Computed values

r²SCAN predicts that TaNiAl in Amm2 has a bulk modulus of 191 GPa.
DD-RSH-CAM predicts that interstitial vanadium in tetragonal scheelite BiVO₄ has a (4+/3+) level relative to the valence band maximum of 1.48 eV, a (4+/3+) level's depth below the conduction band minimum of 2.42 eV, a (3+/2+) level relative to the valence band maximum of 1.58 eV and a (3+/2+) level's depth below the conduction band minimum of 2.32 eV.
SOGGA gives TaRuCoAl in F-43m an E_f of -0.51 eV/atom.
r²SCAN gives the (010) surface plane of PtSeTe in P2₁/m (film 5.9 angstroms in thickness) a calculated band gap Eg of 0.00 eV.